Computed values

Calculations on TiF (space group R-3m) ((0001) plane strained biaxially by +1%) with PBEsol+DMFT yield a Sommerfeld coefficient γ of 1.142 mJ/(mol K²). With PBEsol+DMFT, we obtain for Ti3Zn (space group Pm-3m) a Sommerfeld coefficient γ of 12.100 mJ/(mol K²). Calculations on Th3CeCs4S8 (space group R-3m) with r²SCAN+rVV10 yield an energy above the convex hull of 43 meV atom⁻¹, an atomization energy per atom of 5.17 eV/atom, an electronic density of states at the Fermi level N(EF) of 0.69 per eV per atom, a γ_bare of 25.9 mJ/(mol K²) and a ρ of 5.55 g/cc. With DFT (r2SCAN), we obtain for AlBa5 (space group C2/m) an energy above the convex hull of 32 meV atom⁻¹, an atomization energy per atom of 2.35 eV/atom, an electronic density of states at the Fermi level N(EF) of 0.85 per eV per atom, a γ_bare of 12.00 mJ/(mol K²) and a ρ of 3.53 g/cc. Calculations on CuMg3Sc3Ge2 (space group P-62m) with DFT (r2SCAN) yield an energy above the convex hull of 0.0 meV atom⁻¹, an atomization energy per atom of 3.76 eV/atom, an electronic density of states at the Fermi level N(EF) of 0.29 per eV per atom, a γ_bare of 6.12 mJ/(mol K²) and a ρ of 4.06 g/cc. With DFT (r2SCAN), we obtain for Ta3VIr4 (space group P2/m) an energy above the convex hull of 36 meV atom⁻¹, an atomization energy per atom of 7.75 eV/atom, an electronic density of states at the Fermi level N(EF) of 0.62 per eV per atom, a γ_bare of 11.60 mJ/(mol K²), a ρ of 18.42 g/cc and a SOC-corrected formation energy of -0.623 eV/atom. With DFT (PBEsol), we obtain for CdCN2 (space group C2/m) a directionally averaged linear coefficient of thermal expansion (CTE) at 300 K of 10.25 ppm/K, a mean Gruneisen parameter ⟨γ⟩ (300 K) of 1.254, a constant-pressure heat capacity at 300 K of 70.76 J/(mol K) and a standard entropy at 298.15 K of 84.60 J/(mol K). With r²SCAN+rVV10, we obtain for In2Bi2Te5 (space group P-3m1) a S_vib(50 K) of 108.9 J/(mol K), a S_vib(100 K) of 228.6 J/(mol K), a S_vib(200 K) of 373.5 J/(mol K), a S_vib(298 K) of 460.8 J/(mol K), a S_vib(600 K) of 616.5 J/(mol K) and a S_vib(1000 K) of 730.8 J/(mol K).